First-principles data

- orthorhombic Ru2Ta (Pnma, No. 62), gap: HSE06: r2SCAN+rVV10, with independent particles thickness for an optical density of 3 at 193 nm 36 nm, film's refractive index n at 193 nm 1.36, film's extinction coefficient k at 193 nm 3.01
- thiospinel Cr2MnS4, gap: HSE06: r2SCAN with the gap of HSE06, with independent particles thickness for an optical density of 3 at 193 nm 58 nm, film's refractive index n at 193 nm 1.99, film's extinction coefficient k at 193 nm 1.83